With GGA-PBEsol, we obtain for TiZrMoHfO8 (space group P2, No. 3) a conventional cell volume of 155.7 Å³ and a number of formula units Z of 1.
Calculations on SnTiCo2Cu2Se8 (space group C2/m, No. 12) with HSE06 yield a conventional cell volume of 566.0 Å³ and a number of atoms in the cell of 28.
With PBE+D3, we obtain for MgZnSe2 (space group Cm) a conventional cell volume (16 atoms) of 394.8 Å³.
Calculations on NiMn3V4 (space group Pmmm, No. 47) with r²SCAN yield a conventional cell volume (Z = 1) of 103.9 Å³.
With r²SCAN+rVV10, we obtain for Sr2O2Cl2 (space group C2/m, No. 12) a conventional cell volume of 258.8 Å³ and a number of formula units Z of 2.
Calculations on CuInS2 (space group Pnma) with PET-OMat-S (machine-learned potential) yield a conventional cell volume of 321.6 Å³ and a number of formula units Z of 4.
Calculations on ZnSr2BN3 (space group P4/mmm, No. 123) with GGA-PBEsol yield a conventional cell volume (7 atoms) of 108.3 Å³ and a volume per atom of 15.47 Å³.
Calculations on Ta2O5 (space group Pmmn, No. 59) with PET-OMat-S (machine-learned potential) yield a conventional cell volume (14 atoms) of 198.0 Å³.
Calculations on InCu (space group R-3m, No. 166) with r²SCAN yield a conventional cell volume (hexagonal axes, 6 atoms) of 106.9 Å³.
With r²SCAN, we obtain for TlYB2O6 (space group R-3, No. 148) a conventional cell volume (hexagonal axes) of 352.0 Å³ and a number of formula units Z of 3.
With GGA-PBEsol, we obtain for SnSi3 (space group P-4m2, No. 115) a conventional cell volume (4 atoms) of 72.58 Å³.
Calculations on BaAuCuGe2 (space group I-4m2) with GGA-PBEsol yield a conventional cell volume of 208.3 Å³ and a number of formula units Z of 2.